{"formula": "Ba3ScTa2O9", "sg": "P-3m1", "xc": "r²SCAN", "unit-cell volume [Å³]": 208.5, "number of atoms in the cell": 15}